Q: What does HSE06 + SOC give for valence-band holes in Ca2F6Sr [I4/mmm, tetragonal]?
A: The S at carrier concentration 1e+18 cm⁻³ and T = 600 K is 867 μV/K, the S at carrier concentration 1e+19 cm⁻³ and T = 600 K is 668 μV/K, the S at carrier concentration 1e+20 cm⁻³ and T = 600 K is 471 μV/K and the S at carrier concentration 1e+21 cm⁻³ and T = 600 K is 277 μV/K.

Q: What does r2SCAN + SOC give for n-type carriers in aluminium niobate [P2/c, monoclinic]?
A: The S at carrier concentration 1e+18 cm⁻³ and T = 600 K is -751 μV/K, the S at carrier concentration 1e+19 cm⁻³ and T = 600 K is -553 μV/K, the S at carrier concentration 1e+20 cm⁻³ and T = 600 K is -358 μV/K and the S at carrier concentration 1e+21 cm⁻³ and T = 600 K is -183 μV/K.